First-principles data

Task: estimate the PBEsol+DMFT result for VGeAs (I4mm).
Answer: electronic heat capacity coefficient γ 5.661 mJ/(mol K²)

Task: estimate the DFT-r2SCAN result for Zn2NBr (Pna21).
Answer: vibrational entropy (50 K) 24.0 J/(mol K), vibrational entropy (100 K) 57.2 J/(mol K), vibrational entropy (200 K) 103.6 J/(mol K), vibrational entropy (298 K) 135.6 J/(mol K), vibrational entropy (600 K) 198.4 J/(mol K) and vibrational entropy (1000 K) 247.6 J/(mol K)

Q: What does PET-MAD, harmonic, on a structure that the potential relaxed and DFT didn't give for Sr2Mg3O5 (Pmmn)?
A: The ratio of the lowest phonon gap's upper edge to its lower (1 if there is no gap) by a learned potential is 1, the zero-point energy by a learned potential is 61.7 meV per atom and the vibrational entropy at 298 K by a learned potential is 195 J/(mol K).

Task: estimate the DFT-r2SCAN result for Sr2CuOsO6 (I4/m).
Answer: energy above hull 14 meV/atom, cohesive energy 5.23 eV/atom, states at Fermi level 0.46 per eV per atom, unenhanced Sommerfeld coefficient 10.9 mJ/(mol K²), density 7.11 g/cm³ and formation energy with spin-orbit coupling -1.969 eV/atom

Task: estimate the PBEsol+DMFT result for Ta3Mn (Cmmm).
Answer: electronic heat capacity coefficient γ 9.604 mJ/(mol K²)

Q: What does DFT-r2SCAN give for Ag5Zn4Al (P4/mmm)?
A: The energy above hull is 26 meV/atom, the cohesive energy is 2.41 eV/atom, the states at Fermi level is 0.22 per eV per atom, the unenhanced Sommerfeld coefficient is 5.3 mJ/(mol K²) and the density is 8.81 g/cm³.

Q: What does DFT-r2SCAN give for PaPu6O12 (R-3)?
A: The energy above hull is 0.0 meV/atom, the cohesive energy is 6.76 eV/atom, the states at Fermi level is 0.92 per eV per atom, the unenhanced Sommerfeld coefficient is 41.0 mJ/(mol K²), the density is 10.74 g/cm³ and the formation energy with spin-orbit coupling is -3.598 eV/atom.

Task: estimate the PET-OMAD-S (machine-learned potential) result for sulvanite-type Cu3VTe4 (P-43m).
Answer: lowest optical phonon at the zone centre (negative if imaginary) 51.97 cm⁻¹, mean linear thermal expansion coefficient at 300 K 6.973 10⁻⁶/K, mean Grüneisen parameter at 300 K 0.401, heat capacity at constant pressure at 300 K 190.08 J/(mol K) and entropy at 298.15 K 312.40 J/(mol K)

Task: estimate the DFT-r2SCAN result for LaFe2Ga (Pmma).
Answer: energy above hull 92 meV/atom, cohesive energy 4.28 eV/atom, states at Fermi level 0.58 per eV per atom, unenhanced Sommerfeld coefficient 5.44 mJ/(mol K²) and density 7.06 g/cm³

Task: estimate the DFT-r2SCAN result for ordered Hg0.5Zn0.5S (Pna21).
Answer: vibrational entropy (50 K) 14.2 J/(mol K), vibrational entropy (100 K) 30.2 J/(mol K), vibrational entropy (200 K) 55.4 J/(mol K), vibrational entropy (298 K) 73.0 J/(mol K), vibrational entropy (600 K) 106.4 J/(mol K) and vibrational entropy (1000 K) 131.6 J/(mol K)

Q: What does DFT-r2SCAN give for Mg3TaPt4 (P4/mmm)?
A: The energy above hull is 15 meV/atom, the cohesive energy is 5.32 eV/atom, the states at Fermi level is 0.35 per eV per atom, the unenhanced Sommerfeld coefficient is 6.56 mJ/(mol K²), the density is 13.69 g/cm³ and the formation energy with spin-orbit coupling is -0.815 eV/atom.

Task: estimate the PBEsol+DMFT result for TiCu2Al (P63/mmc) ((0001) plane strained biaxially by +0.75%).
Answer: electronic heat capacity coefficient γ 4.580 mJ/(mol K²)